DFT results

[r2SCAN+D3(BJ)] monoclinic C3H3BrN2S3 in P2_1/m, no. 11, -1% isotropic strain within the (001) plane: lattice constant a = 6.958 Å, lattice constant b = 6.735 Å, lattice constant c = 8.330 Å, density = 2.098 g/cm³, mean distance to the nearest neighbour = 1.379 Å, shortest distance from S to its first shell of neighbours = 1.635 Å